NbPd3In2 (P4/mmm) by r²SCAN -> hull distance 75 meV per atom, cohesive energy of the solid 4.35 eV atom⁻¹, DOS at E_F 0.56 per eV per atom, unrenormalised electronic heat capacity coefficient 7.92 mJ/(mol K²), crystal density 10.46 g/cm^3
W57Nb12B31 glass (at.%) by r²SCAN (remark: a learned potential made the glass) -> electronic density of states at the Fermi energy 0.45 per eV per atom, unrenormalised electronic heat capacity coefficient 1.3 ×10⁻⁴ k_B/K per atom
Ag3 Br12 Cs4 Np1 (Im-3m) by r²SCAN+U -> hull distance 19 meV per atom, DOS at E_F 0.18 per eV per atom, unrenormalised electronic heat capacity coefficient 8.6 mJ/(mol K²), crystal density 4.89 g/cm^3, electronic density of states N(E_F) with SO coupling 0.19 per eV per atom
Fe1 Ir2 Ni4 (C2/m) by r²SCAN -> hull distance 61 meV per atom, cohesive energy of the solid 5.38 eV atom⁻¹, DOS at E_F 0.90 per eV per atom, unrenormalised electronic heat capacity coefficient 14.77 mJ/(mol K²), crystal density 13.36 g/cm^3, formation enthalpy with spin-orbit coupling -0.027 eV atom⁻¹
Fe1 O4 Sn1 Zn1 (Imma) by r²SCAN -> hull distance 71 meV per atom, cohesive energy of the solid 4.58 eV atom⁻¹, DOS at E_F 0.18 per eV per atom, unrenormalised electronic heat capacity coefficient 2.94 mJ/(mol K²), crystal density 6.15 g/cm^3, formation enthalpy with spin-orbit coupling -1.606 eV atom⁻¹
Co1 O12 Ru2 Sr6 (C2/m) by r²SCAN+U -> heat capacity C_v at 50 K 86 J/(mol K), heat capacity C_v at 100 K 216 J/(mol K), heat capacity C_v at 200 K 365 J/(mol K), heat capacity C_v at 298 K 433 J/(mol K), heat capacity C_v at 600 K 496 J/(mol K), heat capacity C_v at 1000 K 512 J/(mol K)
S6 Se4 Ti4 V1 (P3m1) by PBEsol+DMFT -> linear specific heat coefficient γ 27.25 mJ/(mol K²)
PdSn with 6/12 of the Pd sublattice occupied by Fe by r²SCAN (remark: it fails the test of stability) -> relative formation volume -9.21 %, formation enthalpy -0.1470 eV/atom, E(compound) − E(competing phases) 0.1677 eV/atom